First-principles data

crystal  symmetry  case  theory  change of the net moment by a vacancy [μB]
SnBa3N  P63/mmc, hexagonal  neutral N-site vacancy (VN)  r2SCAN  -4.82
InSiSe3  P-31m, trigonal  neutral In-site vacancy (VIn)  r2SCAN+rVV10  0.42
AlGa2Fe6  C2/m, monoclinic  neutral Fe-site vacancy (VFe)  r2SCAN  -2.2
Sr5Si2N6  C2/c, monoclinic  neutral N-site vacancy (VN)  r2SCAN  1
CdAg3O4  P-43n, cubic  neutral O-site vacancy (VO)  r2SCAN  0.00
PdBa2H4  P1, triclinic  neutral Ba-site vacancy (VBa)  r2SCAN+rVV10  0.00
In4AlN5  I-4  neutral N vacancy  r2SCAN  0.00